Calculated properties

With DFT-HSE06, we obtain for Lu2CdSe4 (No. 227) a calculated direct band gap of 1.51 eV, a calculated band gap in the presence of spin-orbit coupling of 1.34 eV and a calculated smallest direct gap including spin–orbit coupling (SOC) of 1.34 eV.

Calculations on ZrTe3O8 (Ia-3) with PBE0 yield a calculated direct band gap of 5.91 eV.

With DFT-HSE06, we obtain for Sr3Ga(BO3)3 (No. 148) a calculated direct band gap of 6.39 eV and a calculated band gap in the presence of spin-orbit coupling of 6.23 eV.

With r2SCAN+U, we obtain for Na3Cr2VO6 (No. 12) a calculated direct band gap of 1.36 eV.